Calculations on the Rh-Zn-Al compound Rh₅ZnAl₄ (P4/mmm, no. 123) with DFT-r2SCAN yield a ΔE_hull of 4 meV/atom, a cohesive energy per atom of 5.37 eV per atom, an electronic DOS g(E_F) of 0.16 per eV per atom, an unrenormalized Sommerfeld coefficient γ_0 of 3.9 mJ/(mol K²) and a calculated density of 8.65 g/cm3. Experiment gives Ni2B (I4/mcm) a density of 8.03 g/cm³ (X-ray). Calculations on Ni₂B (nickel boride) (C2/m, no. 12) with DFT-r2SCAN yield a ΔE_hull of 62 meV/atom, a cohesive energy per atom of 5.39 eV per atom, an electronic DOS g(E_F) of 0.43 per eV per atom, an unrenormalized Sommerfeld coefficient γ_0 of 3.06 mJ/(mol K²) and a calculated density of 8.00 g/cm3. With DFT-r2SCAN, we obtain for the Hf-Ti-Rh compound HfTi₂Rh (Immm, no. 71) a ΔE_hull of 24 meV/atom, a cohesive energy per atom of 5.77 eV per atom, an electronic DOS g(E_F) of 0.77 per eV per atom, an unrenormalized Sommerfeld coefficient γ_0 of 7.24 mJ/(mol K²), a calculated density of 9.18 g/cm3 and a ΔE_f with SOC of -0.486 eV per atom. Calculations on Zn₂Sn₃O₈ (zinc tin oxide) (C2/m, no. 12) with DFT-r2SCAN yield an isochoric heat capacity C_V at T = 50 K of 38 J/(mol K), an isochoric heat capacity C_V at T = 100 K of 98 J/(mol K), an isochoric heat capacity C_V at T = 200 K of 192 J/(mol K), an isochoric heat capacity C_V at T = 298 K of 247 J/(mol K), an isochoric heat capacity C_V at T = 600 K of 300 J/(mol K) and an isochoric heat capacity C_V at T = 1000 K of 316 J/(mol K). Calculations on the (100) face of LaIrRhSb₂ (lanthanum iridium rhodium antimonide) (P4/nmm, no. 129) (4.6 Å thick film) with PBEsol+DMFT yield a γ of 4.850 mJ/(mol K²). With DFT-r2SCAN, we obtain for Hf₂Ni₂₁B₆ (hafnium nickel boride) (Fm3̄m, no. 225) a ΔE_hull of 0.0 meV/atom, a cohesive energy per atom of 5.47 eV per atom, an electronic DOS g(E_F) of 0.66 per eV per atom, an unrenormalized Sommerfeld coefficient γ_0 of 45.0 mJ/(mol K²), a calculated density of 9.55 g/cm3 and a ΔE_f with SOC of -0.377 eV per atom. With r2SCAN+U, we obtain for Sr₃MnRuO₇ (strontium manganese ruthenium oxide) (I4mm, no. 107) a ΔE_hull of 10 meV/atom, an electronic DOS g(E_F) of 0.19 per eV per atom, an unrenormalized Sommerfeld coefficient γ_0 of 5.5 mJ/(mol K²) and a calculated density of 5.70 g/cm3. Calculations on SrZn₃Ge₂ (strontium zinc germanide) (C2/m, no. 12) with DFT-r2SCAN yield a ΔE_hull of 76 meV/atom, a cohesive energy per atom of 2.62 eV per atom, an electronic DOS g(E_F) of 0.18 per eV per atom, an unrenormalized Sommerfeld coefficient γ_0 of 2.52 mJ/(mol K²) and a calculated density of 6.02 g/cm3. With PBEsol+DMFT, we obtain for A15 V3As (Pm-3n) a γ of 4.844 mJ/(mol K²). Calculations on the Co-Pt compound CoPt₅ (C2/m, no. 12) (at p = 16 GPa) with PBEsol+DMFT yield a γ of 66.96 mJ/(mol K²). With first-order quasi-harmonic phonons in HSE06+D3 (with r2SCAN's k-mesh correction), we obtain for RbGaTe2 (I-42d) an α_L (directional avg., 300 K, HSE06) of 22.8 ×10⁻⁶ K⁻¹, a HSE06 Grüneisen parameter γ at 300 K of 1.19, an isochoric temperature derivative of pressure at 300 K from the HSE06 hybrid functional of 1.37 MPa/K, a HSE06 bulk modulus (Reuss average) at 300 K of 18.6 GPa, a HSE06 isobaric heat capacity at 300 K of 99.2 J/(mol K) and a V(300 K) from first-order QHA with HSE06 of 35.46 Å^3/atom. With PBEsol+DMFT, we obtain for L12 TaCo3 (Pm-3m) (+3% uniaxial strain along [111]) a γ of 12.356 mJ/(mol K²). With DFT-r2SCAN, we obtain for Ag-alloyed Cu₅Zn₈ (Ag site fraction 5/10 on the Cu sublattice) an excess volume relative to the pure elements of -2.21 %, an enthalpy of formation from the elements of -0.0760 eV/atom and a signed distance to the convex hull of competing phases (negative if stable) of 0.0039 eV/atom. Calculations on CsNaLaRuO₆ (F4̄3m, no. 216) with PBEsol+DMFT yield a γ of 25.35 mJ/(mol K²). With r2SCAN+rVV10, we obtain for the Ba-Rh-Bi compound BaRh₂Bi₂ (Fddd, no. 70) a ΔE_hull of 76 meV/atom, a cohesive energy per atom of 4.26 eV per atom, an electronic DOS g(E_F) of 0.68 per eV per atom, an unrenormalized Sommerfeld coefficient γ_0 of 8.05 mJ/(mol K²), a calculated density of 9.64 g/cm3 and a ΔE_f with SOC of -0.429 eV per atom. With DFT-r2SCAN, we obtain for ScPd2Ga2Sn (P-3m1) a ΔE_hull of 117 meV/atom, a cohesive energy per atom of 4.11 eV per atom, an electronic DOS g(E_F) of 0.45 per eV per atom, an unrenormalized Sommerfeld coefficient γ_0 of 6.30 mJ/(mol K²), a calculated density of 8.17 g/cm3 and a ΔE_f with SOC of -0.582 eV per atom. Calculations on La2ZrIrAs2O2 (P-4m2) with DFT-r2SCAN yield a ΔE_hull of 108 meV/atom, a cohesive energy per atom of 6.26 eV per atom, an electronic DOS g(E_F) of 0.19 per eV per atom, an unrenormalized Sommerfeld coefficient γ_0 of 3.52 mJ/(mol K²), a calculated density of 7.89 g/cm3 and a ΔE_f with SOC of -2.251 eV per atom. Calculations on TiVPtS₆ (titanium vanadium platinum sulfide) (Cm, no. 8) (under biaxial strain of -2% in the (010) plane) with PBEsol+DMFT yield a γ of 34.209 mJ/(mol K²). Calculations on the Sr-Zn-Bi compound Sr₆ZnBi₂ (P6̄2m, no. 189) with r2SCAN+rVV10 yield a ΔE_hull of 43 meV/atom, a cohesive energy per atom of 2.70 eV per atom, an electronic DOS g(E_F) of 0.47 per eV per atom, an unrenormalized Sommerfeld coefficient γ_0 of 9.99 mJ/(mol K²), a calculated density of 4.88 g/cm3 and a ΔE_f with SOC of -0.634 eV per atom. With DFT-r2SCAN, we obtain for EuHCl (P4/nmm) an isochoric heat capacity C_V at T = 50 K of 21.0 J/(mol K), an isochoric heat capacity C_V at T = 100 K of 38.1 J/(mol K), an isochoric heat capacity C_V at T = 200 K of 48.0 J/(mol K), an isochoric heat capacity C_V at T = 298 K of 54.6 J/(mol K), an isochoric heat capacity C_V at T = 600 K of 66.9 J/(mol K) and an isochoric heat capacity C_V at T = 1000 K of 71.4 J/(mol K). Calculations on CsCl-type RuSi with DFT-r2SCAN yield an isochoric heat capacity C_V at T = 50 K of 4.8 J/(mol K), an isochoric heat capacity C_V at T = 100 K of 20.0 J/(mol K), an isochoric heat capacity C_V at T = 200 K of 37.8 J/(mol K), an isochoric heat capacity C_V at T = 298 K of 43.8 J/(mol K), an isochoric heat capacity C_V at T = 600 K of 48.2 J/(mol K) and an isochoric heat capacity C_V at T = 1000 K of 49.2 J/(mol K). With PBEsol+DMFT, we obtain for the Co-Ir-Ag-Al compound CoIrAgAl₃ (I4/mmm, no. 139) a γ of 8.172 mJ/(mol K²). Calculations on BiSiTe₃ (R3̄, no. 148) with r2SCAN+rVV10 yield a phonon contribution to the entropy (T = 50 K) of 45.5 J/(mol K), a phonon contribution to the entropy (T = 100 K) of 100.5 J/(mol K), a phonon contribution to the entropy (T = 200 K) of 172.0 J/(mol K), a phonon contribution to the entropy (T = 298 K) of 218.0 J/(mol K), a phonon contribution to the entropy (T = 600 K) of 302.5 J/(mol K) and a phonon contribution to the entropy (T = 1000 K) of 365.5 J/(mol K). Calculations on the Ag-Zn-Ga compound AgZn₂Ga (R3m, no. 160) with DFT-r2SCAN yield a ΔE_hull of 67 meV/atom, a cohesive energy per atom of 2.13 eV per atom, an electronic DOS g(E_F) of 0.28 per eV per atom, an unrenormalized Sommerfeld coefficient γ_0 of 2.64 mJ/(mol K²) and a calculated density of 8.09 g/cm3. With DFT-r2SCAN, we obtain for the Sc-Ag compound ScAg₈ (I4/mmm, no. 139) a ΔE_hull of 56 meV/atom, a cohesive energy per atom of 3.05 eV per atom, an electronic DOS g(E_F) of 0.40 per eV per atom, an unrenormalized Sommerfeld coefficient γ_0 of 8.55 mJ/(mol K²) and a calculated density of 9.46 g/cm3. Calculations on Sc₆Sn₂Sb (scandium tin antimonide) (P6̄2m, no. 189) with DFT-r2SCAN yield a ΔE_hull of 58 meV/atom, a cohesive energy per atom of 4.38 eV per atom, an electronic DOS g(E_F) of 0.78 per eV per atom, an unrenormalized Sommerfeld coefficient γ_0 of 16.65 mJ/(mol K²), a calculated density of 4.86 g/cm3 and a ΔE_f with SOC of -0.690 eV per atom. Calculations on the Zr-Ti-Ga compound Zr₂TiGa (P4/mmm, no. 123) with DFT-r2SCAN yield a ΔE_hull of 66 meV/atom, a cohesive energy per atom of 5.06 eV per atom, an electronic DOS g(E_F) of 0.43 per eV per atom, an unrenormalized Sommerfeld coefficient γ_0 of 4.04 mJ/(mol K²) and a calculated density of 6.37 g/cm3. Calculations on BiFe(BO₃)₂ (R3̄, no. 148) with r2SCAN+U yield a phonon contribution to the entropy (T = 50 K) of 13 J/(mol K), a phonon contribution to the entropy (T = 100 K) of 46 J/(mol K), a phonon contribution to the entropy (T = 200 K) of 115 J/(mol K), a phonon contribution to the entropy (T = 298 K) of 173 J/(mol K), a phonon contribution to the entropy (T = 600 K) of 306 J/(mol K) and a phonon contribution to the entropy (T = 1000 K) of 421 J/(mol K). Calculations on NaYbFeO₃ (sodium ytterbium iron oxide) (C2/m, no. 12) with r2SCAN+U yield a ΔE_hull of 37 meV/atom, an electronic DOS g(E_F) of 0.35 per eV per atom, an unrenormalized Sommerfeld coefficient γ_0 of 4.98 mJ/(mol K²), a calculated density of 6.98 g/cm3 and a ΔE_f with SOC of -2.411 eV per atom. Calculations on the Co-Cr-Al compound Co₂CrAl (P4/mmm, no. 123) with DFT-r2SCAN yield a ΔE_hull of 96 meV/atom, a cohesive energy per atom of 4.31 eV per atom, an electronic DOS g(E_F) of 0.59 per eV per atom, an unrenormalized Sommerfeld coefficient γ_0 of 5.52 mJ/(mol K²) and a calculated density of 7.16 g/cm3. With DFT-r2SCAN, we obtain for MgBe2N2 (P-3m1) a phonon contribution to the entropy (T = 50 K) of 0.5 J/(mol K), a phonon contribution to the entropy (T = 100 K) of 3.0 J/(mol K), a phonon contribution to the entropy (T = 200 K) of 19.5 J/(mol K), a phonon contribution to the entropy (T = 298 K) of 42.5 J/(mol K), a phonon contribution to the entropy (T = 600 K) of 106.0 J/(mol K) and a phonon contribution to the entropy (T = 1000 K) of 163.5 J/(mol K). Calculations on NbSnAs (P4/nmm) with PBEsol+DMFT yield a γ of 3.300 mJ/(mol K²).